Simulation summary

Compound & Symmetry & System & Theory & Remark & Result & lab value \\
\hline
PbCl2-type thorium disulfide & - & - & r2SCAN & - & energy of cohesion 6.23 eV/atom & cohesive energy = 6.15 eV per atom (heats of formation) \\
Ir3ScBa4O12 & R-3m & - & r2SCAN & - & d ln μ/d ln V of the magnetic moment μ 1.32; bulk modulus (K) 127 GPa & - \\
Ta4C & I41/amd & in the unit cell of V4C & r2SCAN & - & mean nearest-neighbour distance 2.018 Å; average first-shell bond length around the Ta site 2.018 Å & - \\
ThScI6 & P-31m & - & r²SCAN+rVV10 & - & average electron effective mass 1.80 m_e & - \\
RuK6F12 & R-3 & - & HSE06 & - & calculated energy gap for one spin direction 5.06 eV & - \\
La2Au4Zn3Sn & P-4m2 & - & r2SCAN & - & ΔHf -0.63 eV/atom & - \\
AlMgSb & Cmcm & - & r²SCAN+rVV10 & - & crystal density 3.47 g/cm3; E_compound − E_competing phases 195 meV atom⁻¹; cohesive energy of the solid 2.92 eV/atom; density of states at the Fermi energy 0.06 per eV per atom & - \\
Au2PdF8 & P21/c & - & r2SCAN & - & per-atom electron population of the occupied Pd(4d) states 8.2; occupied Pd 4d band centre relative to the VBM -1.54 eV; per-atom electron population of the occupied Au(5d) states 8.7; occupied Au 5d band centre relative to the VBM -3.15 eV; per-atom electron population of the occupied F(2p) states 5.6; occupied F 2p band centre relative to the VBM -3.61 eV & - \\
TlYB2O6 & R-3 & - & MACE-MPA-0+D3(BJ) (machine-learned potential) & without LO-TO splitting & ω_max(Γ) 1123 cm⁻¹ & - \\
Ta2N(0001) [P-31m] covered by PtSn2(111) [Fm-3m] & - & - & r²SCAN+rVV10 & - & work per unit area to separate the interface into two free surfaces 2.74 J m⁻²; shortest film–substrate distance 2.65 Å; ΔΦ (PtSn2 relative to Ta2N) -0.61 eV & - \\
amorphous Si54Al33Ca13 oxide & - & - & r²SCAN+rVV10 & a learned potential made the glass; the cells have voids; this method failed its lab check; its conductivities tend to be low & thermal conductivity at 100 K from Allen-Feldman theory 0.448 W/m·K; thermal conductivity at 150 K from Allen-Feldman theory 0.628 W/m·K; thermal conductivity at 200 K from Allen-Feldman theory 0.753 W/m·K; thermal conductivity at 250 K from Allen-Feldman theory 0.843 W/m·K; thermal conductivity at 400 K from Allen-Feldman theory 1.00 W/m·K; thermal conductivity at 500 K from Allen-Feldman theory 1.06 W/m·K & - \\
Fm-3m BaF2(110) on Fm-3m CaSe(100), fit 2 & - & - & r²SCAN+rVV10 & - & work per unit area to separate the interface into two free surfaces 0.547 J m⁻²; shortest film–substrate distance 2.20 Å; interfacial dipole -1.63 eV & - \\